DFT results

Calculations on K6 Mg1 O24 P6 Ta2 [P-3] with r2SCAN+rVV10 yield a volume of the unit cell (Z = 1) of 590.1 Å³.
With PBEsol, we obtain for Co4 Cu1 Pt3 [Cm] a cell volume (16 atoms) of 200.4 Å³.
Calculations on Hf3 N6 Nb2 Zr1 [P-6m2] with r2SCAN yield a cell volume V (12 atoms) of 136.1 Å³.
Calculations on Mn1 O3 Tc1 [Pnma] with r2SCAN+U yield a conventional cell volume of 215.0 Å³, a number of formula units Z of 4 and a volume per atom of 10.75 Å³.
With PBEsol, we obtain for NbGaF3 [Pm-3m] a unit-cell volume of 73.82 Å³ and a number of formula units Z of 1.
Calculations on α-AgF2 [Pbca] with r2SCAN+D3(BJ) yield a cell volume of 163.4 Å³, a number of formula units Z of 4 and a volume per atom of 13.62 Å³.
With r2SCAN+rVV10, we obtain for HgBr2 [I-42d] a conventional cell volume of 387.7 Å³ and a number of atoms in the cell of 12.
Calculations on Al7 Ru1 [Cmmm] with SG4 yield a volume of the unit cell of 240.5 Å³ and a number of formula units Z of 2.
Calculations on Hf1 S4 Ti1 [R-3m] with MACE-MPA-0 (machine-learned potential) yield a volume of the conventional unit cell (hexagonal axes) of 306.8 Å³ and a number of formula units Z of 3.
Calculations on Ba1 Ga2 Pd3 [P6/mmm] with r2SCAN yield a cell volume V of 115.6 Å³ and a number of atoms in the cell of 6.
Calculations on chalcopyrite silver aluminium telluride with r2SCAN yield a unit cell volume of 491.6 Å³ and a number of atoms in the cell of 16.
With HSEsol+SOC, we obtain for CaBr2 [Pnma] a unit cell volume of 398.3 Å³ and a number of formula units Z of 4.
Calculations on ZrTiS4 [P-3m1] with LDA yield a unit-cell volume of 115.1 Å³ and a number of formula units Z of 1.
Calculations on C15H21BrO2 [P2_1] with r2SCAN+rVV10 yield a unit-cell volume (Z = 2) of 649.7 Å³ and a volume per atom of 8.330 Å³.
Calculations on Li4OBrCl [P4/nmm] with r2SCAN yield a cell volume V (Z = 2) of 198.2 Å³.
Calculations on Cl6 Cs2 Sb1 Tl1 [R-3] with r2SCAN+rVV10 yield a conventional cell volume (hexagonal axes) of 1034 Å³ and a number of atoms in the cell of 30.
With r2SCAN, we obtain for Hg2 O2 Rb1 [C2/m] a cell volume (Z = 4) of 568.2 Å³.
With AM05, we obtain for N1 Pt3 [P6_322] a volume of the unit cell of 106.7 Å³ and a number of atoms in the cell of 8.
Calculations on Mg2 N3 Ta1 [Cmc2_1] with r2SCAN+D3(BJ)-ATM yield a volume of the unit cell of 313.4 Å³, a number of atoms in the cell of 24 and a volume per atom of 13.06 Å³.
With PET-OMAD-S (machine-learned potential), we obtain for Pd1 Pt1 Si2 [P2_1/m] a cell volume (Z = 2) of 117.7 Å³.
Calculations on B3 W2 [Cmcm] with optB86b-vdW yield a conventional cell volume of 189.4 Å³ and a number of atoms in the cell of 20.
With r2SCAN, we obtain for Ga3 Rh1 Sr3 [C2/m] a conventional cell volume (Z = 4) of 756.0 Å³.
Calculations on La1 Mo1 N3 [P4mm] with r2SCAN+D4 yield a cell volume of 67.35 Å³ and a number of formula units Z of 1.
Calculations on cubic BaSnO3 [Pm-3m] with r2SCAN yield a unit cell volume (Z = 1) of 70.50 Å³ and a volume per atom of 14.10 Å³.
With PET-OMAD-S+D3(BJ) (machine-learned potential), we obtain for Al1 K1 Te2 [I-42d] (remark: doubtful: it relaxed to a cell whose proportions differ from the given one's by over 8%) a unit-cell volume of 519.7 Å³ and a number of atoms in the cell of 16.
With r2SCAN+D4, we obtain for In2 Se1 Te1 [R3m] a cell volume (hexagonal axes) of 395.3 Å³ and a number of formula units Z of 3.
Calculations on Pb2HfTiO6 [P4mm] with PBE yield a volume of the unit cell (10 atoms) of 138.9 Å³.
Calculations on CoRhAl4 [R-3m] with PBE yield a conventional cell volume (hexagonal axes, Z = 3) of 286.9 Å³ and a volume per atom of 15.94 Å³.
Calculations on Ir3 Nb1 [Pm-3m] with LDA yield a conventional cell volume (Z = 1) of 57.71 Å³.
Calculations on Hg2 Se5 Sn1 Zn2 [R3m] with PET-OMat-S (machine-learned potential) yield a unit-cell volume (hexagonal axes, Z = 3) of 869.3 Å³ and a volume per atom of 28.98 Å³.
Calculations on C3 Ge5 [P-43m] with GFN1-xTB (tight binding) yield a cell volume of 122.5 Å³ and a number of atoms in the cell of 8.
Calculations on CH6BF4N3 [R3m] with PBEsol+D3(BJ) yield a unit cell volume (hexagonal axes, Z = 3) of 377.8 Å³.